Calculated properties

We ran r2SCAN on CrCu4Sn [F-43m] and found that its mean net atomic charge of Cr from Bader analysis is 0.78 e, its mean net atomic charge of Cu from Bader analysis is -0.22 e and its mean net atomic charge of Sn from Bader analysis is 0.09 e. When AgMgCl4 [P21/c] is calculated with r2SCAN+rVV10, the mean net atomic charge of Ag from Bader analysis is 0.83 e, the mean net atomic charge of Mg from Bader analysis is 1.74 e and the mean net atomic charge of Cl from Bader analysis is -0.64 e.